{"formula": "Zr6ZnTl", "sg": "Pm-3, #200", "xc": "DFT-r2SCAN", "unit cell volume (8 atoms) [Å³]": 173.0, "volume per atom [Å³]": 21.62}
{"formula": "NbW3C4", "sg": "Pm-3m, #221", "xc": "PET-MAD-S 1.6 (machine-learned potential)", "unit cell volume (8 atoms) [Å³]": 84.50}
{"formula": "Li2O", "sg": "Fm-3m, #225", "xc": "DFT-r2SCAN", "unit cell volume (Z = 4) [Å³]": 95.18, "volume per atom [Å³]": 7.931}
{"formula": "Zr3TiO6Te2", "sg": "Pm, #6", "xc": "PET-OMat-S (machine-learned potential)", "cell volume V [Å³]": 205.7, "number of atoms in the cell": 12}
{"formula": "IrPtGa4", "sg": "I41/amd, #141", "xc": "DFT-r2SCAN", "volume of the unit cell (Z = 4) [Å³]": 413.0}
{"formula": "HfCuSn", "sg": "P63/mmc", "xc": "r2SCAN-L", "unit cell volume [Å³]": 109.5, "number of formula units Z": 2, "volume per atom [Å³]": 18.26}
{"formula": "Ti3O3N2", "sg": "Cmcm", "xc": "DFT-HSE06", "cell volume V (Z = 4) [Å³]": 362.2, "volume per atom [Å³]": 11.32}
{"formula": "Ag4Cd3Sn", "sg": "Pmma, #51", "xc": "DFT-r2SCAN", "unit cell volume [Å³]": 311.2, "number of formula units Z": 2}
{"formula": "In4Al2N5P", "sg": "P3m1, #156", "xc": "r2SCAN+rVV10", "conventional cell volume [Å³]": 180.3, "number of formula units Z": 1, "volume per atom [Å³]": 15.02}
{"formula": "12H-Na2Ba6Mn2Ru2O17", "xc": "r2SCAN+U", "cell volume [Å³]": 871.2, "number of atoms in the cell": 58, "volume per atom [Å³]": 15.02}
{"formula": "ScTaNb2Mn2", "sg": "Imm2, #44", "xc": "DFT-PBEsol", "unit cell volume (Z = 2) [Å³]": 190.5, "volume per atom [Å³]": 15.88}
{"formula": "Cd3Si8C8", "sg": "P-3m1, #164", "xc": "DFT-r2SCAN", "cell volume [Å³]": 693.1, "number of formula units Z": 3}
{"formula": "Ga2AlP3", "sg": "P3m1", "xc": "DFT (LDA)", "unit cell volume (6 atoms) [Å³]": 118.9}
{"formula": "EuICl", "sg": "Pmmn, #59", "xc": "r2SCAN+rVV10", "conventional cell volume (Z = 2) [Å³]": 235.8}
{"formula": "ZnZr2N", "sg": "R3m, #160", "xc": "PET-OMat-S (machine-learned potential)", "unit cell volume (hexagonal axes) [Å³]": 197.7, "number of formula units Z": 3, "volume per atom [Å³]": 16.48}
{"formula": "MnTi2F9", "sg": "P-3m1, #164", "xc": "DFT-r2SCAN", "cell volume [Å³]": 184.1, "number of formula units Z": 1, "volume per atom [Å³]": 15.34}
{"formula": "HfSnO4", "sg": "Pmma, #51", "xc": "DFT-PBEsol", "conventional cell volume (Z = 2) [Å³]": 244.0}
{"formula": "LuHAt2", "sg": "P63/mmc", "xc": "HSE06+D3", "cell volume (8 atoms) [Å³]": 223.1}
{"formula": "Sn2W2S7Se", "sg": "Pm, #6", "xc": "PBE+D3(BJ)", "unit cell volume [Å³]": 244.5, "number of formula units Z": 1}
{"formula": "WNb2C3", "sg": "Cm", "xc": "DFT-r2SCAN", "unit cell volume [Å³]": 134.2, "number of atoms in the cell": 12, "volume per atom [Å³]": 11.18}
{"formula": "Ta5NbN6", "sg": "P-62m", "xc": "DFT-r2SCAN", "unit cell volume [Å³]": 136.9, "number of atoms in the cell": 12, "volume per atom [Å³]": 11.41}
{"formula": "weissbergite (TlSbS2)", "sg": "P-1, #2", "xc": "DFT-HSE06", "unit cell volume [Å³]": 461.3, "number of formula units Z": 4}
{"formula": "Ag6Al", "sg": "R-3, #148", "xc": "DFT-PBEsol", "cell volume (hexagonal axes, 21 atoms) [Å³]": 345.0, "volume per atom [Å³]": 16.43}
{"formula": "PbAg2SnS4", "sg": "Imma, #74", "xc": "DFT-PBEsol", "unit-cell volume [Å³]": 647.2, "number of formula units Z": 4}